{"formula": "NaTi2(PO4)3", "sg": "R-3c, #167", "case": "hole carriers", "xc": "r²SCAN+SOC", "highest power factor over relaxation time (300 K) [×10¹⁰ W/(m K² s)]": 6.8, "highest power factor over relaxation time (600 K) [×10¹⁰ W/(m K² s)]": 13, "highest power factor over relaxation time (900 K) [×10¹⁰ W/(m K² s)]": 15}
{"formula": "DyIrSi3", "sg": "I4mm, #107", "case": "hole carriers", "xc": "r²SCAN+SOC", "remark": "The undoped crystal's own electrons and holes change the coefficient by 10 μV/K or more up to 10²¹ per cm³ at 300 K, up to 10²¹ at 600 K and up to 10²¹ at 900 K, and the second set's often at heavier doping and lower temperature too. Those values hang on the overlap, and on giving electrons and holes the same relaxation time. In the DFT code and without spin-orbit coupling, HSE06 gives these bands no gap", "highest power factor over relaxation time (300 K) [×10¹⁰ W/(m K² s)]": 0.26, "highest power factor over relaxation time (600 K) [×10¹⁰ W/(m K² s)]": 0.69, "highest power factor over relaxation time (900 K) [×10¹⁰ W/(m K² s)]": 1.1}
{"formula": "Li3BN2", "sg": "P21/c", "case": "electrons", "xc": "HSE06+SOC", "highest power factor over relaxation time (300 K) [×10¹⁰ W/(m K² s)]": 9.6, "highest power factor over relaxation time (600 K) [×10¹⁰ W/(m K² s)]": 23, "highest power factor over relaxation time (900 K) [×10¹⁰ W/(m K² s)]": 40}
{"formula": "Li3LaBi2", "sg": "P-3m1", "case": "electrons", "xc": "r²SCAN+SOC", "remark": "The undoped crystal's own electrons and holes change the coefficient by 10 μV/K or more up to 10¹⁹ per cm³ at 300 K, up to 10²⁰ at 600 K and up to 10²⁰ at 900 K, and the second set's often at heavier doping and lower temperature too. Those values hang on the overlap, and on giving electrons and holes the same relaxation time. r2SCAN can close a real gap. HSE06 gives these bands no gap", "highest power factor over relaxation time (300 K) [×10¹⁰ W/(m K² s)]": 11, "highest power factor over relaxation time (600 K) [×10¹⁰ W/(m K² s)]": 35, "highest power factor over relaxation time (900 K) [×10¹⁰ W/(m K² s)]": 61}
{"formula": "Mg2Si2AsP3", "sg": "C2, #5", "case": "hole carriers", "xc": "HSE06+SOC", "highest power factor over relaxation time (300 K) [×10¹⁰ W/(m K² s)]": 25, "highest power factor over relaxation time (600 K) [×10¹⁰ W/(m K² s)]": 51, "highest power factor over relaxation time (900 K) [×10¹⁰ W/(m K² s)]": 63}
{"formula": "BaZnB2O5", "sg": "C2, #5", "case": "hole carriers", "xc": "r²SCAN+SOC", "highest power factor over relaxation time (300 K) [×10¹⁰ W/(m K² s)]": 17, "highest power factor over relaxation time (600 K) [×10¹⁰ W/(m K² s)]": 25, "highest power factor over relaxation time (900 K) [×10¹⁰ W/(m K² s)]": 24}
{"formula": "La2SiO5", "sg": "C2/c, #15", "case": "conduction-band electrons", "xc": "r²SCAN+SOC", "highest power factor over relaxation time (300 K) [×10¹⁰ W/(m K² s)]": 3.5, "highest power factor over relaxation time (600 K) [×10¹⁰ W/(m K² s)]": 7.5, "highest power factor over relaxation time (900 K) [×10¹⁰ W/(m K² s)]": 8.9}
{"formula": "ZrSn2O6", "sg": "P-31m, #162", "case": "conduction-band electrons", "xc": "HSE06+SOC", "highest power factor over relaxation time (300 K) [×10¹⁰ W/(m K² s)]": 17, "highest power factor over relaxation time (600 K) [×10¹⁰ W/(m K² s)]": 42, "highest power factor over relaxation time (900 K) [×10¹⁰ W/(m K² s)]": 65}
{"formula": "ZrS2", "sg": "R-3m, #166", "case": "hole carriers", "xc": "r²SCAN+SOC", "remark": "The undoped crystal's own electrons and holes change the coefficient by 10 μV/K or more up to 10¹⁸ per cm³ at 900 K, and the second set's often at heavier doping and lower temperature too. Those values hang on the gap, and on giving electrons and holes the same relaxation time. r2SCAN usually makes a gap too narrow. HSE06 gives these bands a gap of 1.62 eV", "highest power factor over relaxation time (300 K) [×10¹⁰ W/(m K² s)]": 12, "highest power factor over relaxation time (600 K) [×10¹⁰ W/(m K² s)]": 27, "highest power factor over relaxation time (900 K) [×10¹⁰ W/(m K² s)]": 48}
{"formula": "Y3In3ZrSe8", "sg": "R-3m, #166", "case": "conduction-band electrons", "xc": "r²SCAN+SOC", "remark": "The undoped crystal's own electrons and holes change the coefficient by 10 μV/K or more up to 10¹⁸ per cm³ at 300 K, up to 10¹⁹ at 600 K and up to 10²⁰ at 900 K, and the second set's often at heavier doping and lower temperature too. Those values, of which some even have their sign reversed, hang on the gap, and on giving electrons and holes the same relaxation time. r2SCAN usually makes a gap too narrow. HSE06 gives these bands a gap of 0.48 eV", "highest power factor over relaxation time (with a coefficient of at least 100 microvolt per K, 600 K) [×10¹⁰ W/(m K² s)]": 13}
{"formula": "YCu3S3", "sg": "P-31m, #162", "case": "conduction-band electrons", "xc": "HSE06+SOC", "highest power factor over relaxation time (300 K) [×10¹⁰ W/(m K² s)]": 16, "highest power factor over relaxation time (600 K) [×10¹⁰ W/(m K² s)]": 45, "highest power factor over relaxation time (900 K) [×10¹⁰ W/(m K² s)]": 68}
{"formula": "monoclinic Cu2GeS3", "sg": "Cc", "case": "holes", "xc": "r²SCAN+SOC", "remark": "The undoped crystal's own electrons and holes change the coefficient by 10 μV/K or more up to 10¹⁹ per cm³ at 600 K and up to 10¹⁹ at 900 K, and the second set's often at heavier doping and lower temperature too. Those values, of which some even have their sign reversed, hang on the gap, and on giving electrons and holes the same relaxation time. r2SCAN usually makes a gap too narrow. HSE06 gives these bands a gap of 1.20 eV", "highest power factor over relaxation time (with a coefficient of at least 100 microvolt per K, 300 K) [×10¹⁰ W/(m K² s)]": 16}